Computed values

## ammonium metaarsenite (NH₄AsO₂) in P2₁/c, (10-2) face, outermost layer H, subsurface N, from the bulk band edges
HSE06 results
CBM depth below vacuum: 0.5 eV

## ordered Cs₀.₅K₀.₅CuI₂ in I222
r2SCAN+rVV10 results
electric field gradient (EFG) Vzz at iodine nuclei: 30.0 ×10²¹ V/m²
EFG asymmetry parameter η at the I site: 0.21
I NQCC (absolute value): 500 MHz
frequency of the uppermost I NQR line: 149 MHz